Simulation summary

Li4TiO4 (Cmcm), mobile holes (h⁺); r²SCAN with spin–orbit coupling; Seebeck coefficient S at T = 900 K and doping concentration 1e+18 cm⁻³ 900 μV/K; Seebeck coefficient S at T = 900 K and doping concentration 1e+19 cm⁻³ 702 μV/K; Seebeck coefficient S at T = 900 K and doping concentration 1e+20 cm⁻³ 504 μV/K; Seebeck coefficient S at T = 900 K and doping concentration 1e+21 cm⁻³ 305 μV/K